Crystal & Method & Site-resolved spin magnetic moment of Ni [μ_B] \\
\hline
monoclinic TaNi$_{3}$ & revTPSS & 0.00 \\